Calculated properties

formula	space group	method	result
Ge2 Lu2 Mg1	No. 127	r2SCAN	volume-normalised absorption cross-section of a small spherical particle in water over 400–700 nm 11 μm²/μm³; volume-normalised absorption cross-section of a small spherical particle in water over 700–1350 nm 5.2 μm²/μm³
ScSi(001) (Cmcm)/Gd₂O₃(110) (Ia-3)	-	r2SCAN+rVV10	shortest nearest-neighbour distance across the interface 1.99 Å; interface dipole 2.17 eV
C18H10FeN4	P-1	r2SCAN+rVV10	minimum C–H interatomic distance 1.08 Å; minimum C–N interatomic distance 1.16 Å; closest C–C contact distance 1.36 Å; minimum Fe–C interatomic distance 2.01 Å
La1 Ni9 Si2	No. 141	r2SCAN	La 5d orbital occupancy per atom 2.4; band center ε_5d − E_F of occupied La states -2.90 eV; La 4f orbital occupancy per atom 0.2; band center ε_4f − E_F of occupied La states -1.87 eV; Ni 3d orbital occupancy per atom 8.9; band center ε_3d − E_F of occupied Ni states -1.96 eV